First-principles data

crystal  symmetry  theory  cell volume V (4 atoms) [Å³]
MnCoAs2  P-3m1  r2SCAN meta-GGA  61.76